{"compound": "Ti3Ru4Ni2Al3", "space_group": "P3m1, trigonal", "method": "LAK", "remark": "doubtful: it includes the strain energy of another functional's geometry", "energy relative to the P-3m1 order with 67% unlike pairs [meV/atom]": 4.802}